OsBe3 (I4/mmm, #139); r²SCAN; cohesive energy with spin-orbit coupling 5.11 eV/atom
La2IrO6 (P21/c); r²SCAN; cohesive energy with spin-orbit coupling 5.94 eV/atom
Sc2WH6 (Fm-3m, #225); r²SCAN; cohesive energy with spin-orbit coupling 3.74 eV/atom
CuTaO3 (R-3, #148); r²SCAN; cohesive energy with spin-orbit coupling 6.15 eV/atom
Na2HfS3 (C2/m, #12); r²SCAN; cohesive energy with spin-orbit coupling 4.55 eV/atom
Na4PtO4 (C2/m, #12); r²SCAN; cohesive energy with spin-orbit coupling 3.64 eV/atom
Sc2Ir2O7 (Fd-3m); r²SCAN; cohesive energy with spin-orbit coupling 5.90 eV/atom
Ca2AlTaO6 (C2/m); r²SCAN; cohesive energy with spin-orbit coupling 6.59 eV/atom